DFT results

Within r2SCAN+U, Al1 Ni1 O6 Ta1 (space group Pnn2) is found to have a conventional cell volume of 184.0 Å³, a number of atoms in the cell of 18 and a volume per atom of 10.22 Å³.